First-principles data

With r2SCAN, we obtain for L12 Rh3Nb a unit cell volume of 57.79 Å³, a number of atoms in the cell of 4 and a volume per atom of 14.45 Å³.
Calculations on C7H6P2 (P21) with MACE-MPA-0+D3(BJ) (machine-learned potential) yield a unit cell volume (Z = 2) of 337.7 Å³.
Calculations on Sn5Au4 (R3m) with PBEsol yield a unit cell volume (hexagonal axes, Z = 3) of 626.7 Å³.
Calculations on Lu2YFe3Al3 (R-3m) with r2SCAN yield a unit cell volume (hexagonal axes, 54 atoms) of 956.3 Å³.
Calculations on Ga3BN4 (Cm) with r2SCAN+rVV10 yield a unit cell volume of 157.9 Å³, a number of formula units Z of 2 and a volume per atom of 9.870 Å³.
Calculations on In4Cu (I4/mmm) with PBE yield a unit cell volume (10 atoms) of 236.0 Å³ and a volume per atom of 23.60 Å³.
With r2SCAN, we obtain for Ba3Hf2O7 (I4/mmm) a unit cell volume (Z = 2) of 379.9 Å³.
With r2SCAN, we obtain for TaSr2O4 (I4/mmm) a unit cell volume (Z = 2) of 204.9 Å³ and a volume per atom of 14.63 Å³.